Calculated properties

EuZrS3 (Pnma)
functional: r²SCAN
density: 5.09 g cm⁻³
energy relative to the most stable decomposition products: -14 meV per atom
atomization energy per atom: 5.44 eV atom⁻¹
electronic density of states at the Fermi level N(EF): 0.45 per eV per atom

MgCrN2 (magnesium chromium nitride) (Pna21, #33)
functional: r²SCAN+rVV10
density: 3.74 g cm⁻³
atomization energy per atom: 4.64 eV atom⁻¹
electronic density of states at the Fermi level N(EF): 0.11 per eV per atom

Li3TlHg2Te4 (lithium thallium mercury telluride) (R3m, #160)
functional: r²SCAN
density: 6.31 g cm⁻³
energy relative to the most stable decomposition products: 10 meV per atom
atomization energy per atom: 2.35 eV atom⁻¹

Cs2Pb3F14 (cesium lead fluoride) (C2/m, #12)
functional: r²SCAN
density: 5.07 g cm⁻³
atomization energy per atom: 3.50 eV atom⁻¹